Computed values

Formula & Symmetry & Theory & Result \\
\hline
Cs3NaCr2Br9 & P-3m1 & r²SCAN+U+rVV10 & cell volume V (15 atoms) 462.0 Å³ \\
LiMgPdSn-type CoFeCrGe & - & PBEsol & cell volume V (16 atoms) 179.1 Å³; volume per atom 11.19 Å³ \\
Fe4HfSi3 & P4/mmm & LDA & cell volume V 88.85 Å³; number of formula units Z 1 \\
Sn5Se3Te2 & R-3m & PBEsol & cell volume V (hexagonal axes) 844.0 Å³; number of atoms in the cell 30 \\
KBaAs & F-43m & SCAN & cell volume V (12 atoms) 475.0 Å³; volume per atom 39.58 Å³ \\
ZnMgNaKP2 & Pmm2 & LDA & cell volume V (6 atoms) 124.4 Å³ \\
ReMoSe4 & P-6m2 & rev-vdW-DF2 & cell volume V 121.6 Å³; number of formula units Z 1 \\
Hg3SnSTe3 & Pmm2 & N12 & cell volume V 220.0 Å³; number of formula units Z 1 \\
rock salt indium mononitride & - & AM05 & cell volume V 102.9 Å³; number of atoms in the cell 8; volume per atom 12.87 Å³ \\
Cu5Pb2O8 & Imm2 & r2SCAN & cell volume V (Z = 2) 412.2 Å³ \\
VTa4C2N3 & P3m1 & r2SCAN & cell volume V (10 atoms) 106.3 Å³ \\
NbFeTe2Se2 & P-6m2 & optB86b-vdW & cell volume V 135.8 Å³; number of atoms in the cell 6; volume per atom 22.63 Å³ \\